DFT results

Within MN15, Be2Si2P3As (C2, monoclinic) is found to have a calculated band gap Eg of 3.07 eV.
Within r2SCAN meta-GGA, a (100)-oriented YAl surface (Pm-3m, cubic) is found to have a surface energy σ of 1.44 J/m2.
BaCoV2O8 (P-3, trigonal) was studied in r2SCAN+SOC, where its local orbital moment on Co for spin quantisation along the c axis equals 0.015 μB and its orbital moment per Co atom (M ∥ a) equals 0.049 μB.
W_Sr (site 1 of 2) in LiSr3Ru2O9 (P-3, trigonal) (on 1 of 9 sublattice sites) was studied in r2SCAN meta-GGA (remark: doubtful: the cell's symmetry or starting geometry may have kept it from a lower structure), where its ⟨dNN⟩ (dopant site, 12-fold coordination) equals 2.567 Å.
Mg2CdSb6 (I4122, tetragonal) was studied in HSE06 hybrid DFT, where its calculated band gap Eg equals 0.63 eV.
ZrSeS (P63mc, hexagonal) was studied in r2SCAN+rVV10, where its C11 equals 127 GPa, its C12 equals 27.4 GPa, its C13 equals 8.9 GPa, its C33 equals 35.1 GPa and its C44 equals 6.9 GPa.
Within r2SCAN shifted to the HSE06 gap, Gd4B4O11F2 (C2/c, monoclinic) is found to have a RI at 589 nm (almost normal to the bc plane) of 1.80, a refractive index for 589 nm light polarised parallel to the b-axis of 1.81 and a refractive index n for 589 nm light polarised at 5° to the c axis of 1.83.
Pd2CuSn (Fm-3m, cubic) was studied in r2SCAN meta-GGA (remark: metallic, and in good metals electrons carry most of the heat), where its B/G equals 6.42, its vl equals 4.24 km/s, its shear wave velocity equals 1.52 km/s, its vm equals 1.73 km/s, its Debye temperature (ΘD) equals 207 K and its lower limit of lattice thermal conductivity equals 0.66 W/(m K).
LiScGa2Cl6 (P21/c, monoclinic) was studied in r2SCAN meta-GGA, where its ΔE(VB1–VB2) equals 0.00 eV.
Nb2NiZn (P4/mmm, tetragonal) was studied in r2SCAN meta-GGA, where its ratio of absorption cross-section to particle volume for a small sphere suspended in water at wavelengths of 400 to 700 nm equals 12 μm²/μm³ and its ratio of absorption cross-section to particle volume for a small sphere suspended in water at wavelengths of 700 to 1350 nm equals 5.2 μm²/μm³.
Within r2SCAN meta-GGA, Ag7Co3 (C2/m, monoclinic) is found to have a mass density of 9.984 g/cm³, an average nearest-neighbor distance of 2.665 Å, a lattice parameter a of 9.481 Å, a b of 2.874 Å, a c lattice constant of 11.48 Å and a lattice parameter β (conventional cell) of 97.69 deg.
Within r2SCAN+U, CoPt2O6 (P-31m, trigonal) (absolute temperature 300 K) is found to have a v_median of heat carriers along the axis of smallest κ of 1.4 km/s and a median relaxation time of heat-carrying phonons along the lowest-κ direction of 23 ps.
Rb2Ag2ThO4 (C2/m, monoclinic) (cell parameters taken from Rb2Na2ThO4) was studied in DFT (PBEsol), where its lowest ω_opt(Γ) (< 0 if imaginary) equals 46.38 1/cm, its relative permittivity εr (electronic contribution, averaged over directions) equals 4.470 and its n∞ (orientational average) equals 2.114.
Within r2SCAN+U+rVV10, Cr(NH3)4(OH)Cl2·2H2O (P-1, triclinic) is found to have an energy above the convex hull of 6 meV atom⁻¹ and a mass density of 1.74 g/cm³.
Within r2SCAN+rVV10, a (11-20)-oriented Nb2CuAl3 surface (R-3m, rhombohedral) is found to have a surface energy σ of 2.52 J/m2.
LiAgAt2 (P3m1, trigonal) was studied in r2SCAN+rVV10, where its effective mass of electrons equals 0.18 mₑ.
TiTa2Cr (P4/mmm, tetragonal) was studied in r2SCAN meta-GGA, where its density of states at the Fermi level equals 1.28 per eV per atom.
HfPtS2 (R-3m, rhombohedral) was studied in DFT-LDA, where its enthalpy of formation equals -0.96 eV atom⁻¹.
Within r2SCAN meta-GGA, TaFe4Ru (F-43m, cubic) is found to have an ε″ (interband, 0.5 eV) of 61, an ε″ (interband, 0.75 eV) of 62, an ε″ (interband, 1 eV) of 38, an ε″ (interband, 1.25 eV) of 32, an ε″ (interband, 1.5 eV) of 36 and an ε″ (interband, 2 eV) of 31.
Gd3Mg2AlSi2O12 (I41/acd, tetragonal) was studied in r2SCAN+U ΔSCF, scaled to measurement, where its estimated lowest 4f→5d absorption energy of Ce³⁺ equals 2.15 eV.
Within TM, BeZn2CdTe4 (P-42m, tetragonal) is found to have an effective mass of electrons of 0.19 mₑ.
Within r2SCAN+U, a (100)-oriented Bi2Fe4O9 surface (Pbam, orthorhombic) (top layer Bi, then FeO, from the bulk band edges) is found to have an E_vac − E_VBM of 4.93 eV.
Neutral V_Hg (site 2 of 2) in Cd2HgS3 (Cm, monoclinic) (supercell of 36 atoms) was studied in HSE06 hybrid DFT (remark: doubtful: the run may have ended in a false, metastable or unconverged electronic or spin state), where its calculated largest energy gap near the Fermi level equals 1.752 eV and its calculated energy separation between the highest filled and lowest empty states equals 0.000 eV.
Within r2SCAN meta-GGA, V_O in amorphous O-Sr-Ti (20 at.% Sr and 20 at.% Ti, balance O) (site-averaged, EF − E_VBM = 0, O2 molecules as the reservoir) (remark: the same calculation in HSE06 failed its lab check; a learned potential made the glass) is found to have a formation energy of the +2 charge state of -0.74 eV, a formation energy of the +1 charge state of 2.26 eV and a formation energy of the 0 charge state of 5.52 eV.